At the full matrix elements in PBEsol, on HSE06's bands level, trigonal Ba1 O2 Zn1 in P3$_1$21, #152 shows an electron mobility from full matrix elements of 64 cm²/(V s) and a hole mobility from full matrix elements of 2 cm²/(V s).